tetragonal Ge3Nb5 by DFT (r2SCAN) -> percent change in lattice parameter a per 1% change in volume 0.32, percent change in lattice parameter c per 1% change in volume 0.37
Hf3Si2 (P4/mbm) by DFT (r2SCAN) -> percent change in lattice parameter a per 1% change in volume 0.28, percent change in lattice parameter c per 1% change in volume 0.44
SrMg2O3 (Immm) by DFT (r2SCAN) -> percent change in lattice parameter a per 1% change in volume 0.43, axial strain εb (%) at a volume strain of 1% 0.27, percent change in lattice parameter c per 1% change in volume 0.31